Calculated properties

formula & space group & functional & result \\
\hline
orthorhombic LiMnH₃ & No. 59 & DFT-r2SCAN & energy above the convex hull 0.0 meV atom⁻¹; cohesive energy of the solid 2.59 eV atom⁻¹; total DOS at the Fermi energy 0.15 per eV per atom; γ_band 1.80 mJ/(mol K²); ρ_calc 3.04 g/cm3 \\
Mo2P & P21/m & DFT-r2SCAN & energy above the convex hull 12 meV atom⁻¹; cohesive energy of the solid 5.34 eV atom⁻¹; total DOS at the Fermi energy 0.50 per eV per atom; γ_band 3.51 mJ/(mol K²); ρ_calc 8.32 g/cm3 \\
hexagonal Mo₁₂P₇ & No. 174 & DFT-r2SCAN & energy above the convex hull 83 meV atom⁻¹; cohesive energy of the solid 5.24 eV atom⁻¹; total DOS at the Fermi energy 0.55 per eV per atom; γ_band 24.5 mJ/(mol K²); ρ_calc 8.39 g/cm3 \\
monoclinic Mn₃O₅F & No. 12 & r2SCAN+U & energy above the convex hull 40 meV atom⁻¹; total DOS at the Fermi energy 0.14 per eV per atom; γ_band 3.06 mJ/(mol K²); ρ_calc 4.96 g/cm3 \\